Calculated properties

DFT-r2SCAN gives HfNiSi (space group P-62m) an atomic volume of 14.5 A^3/atom.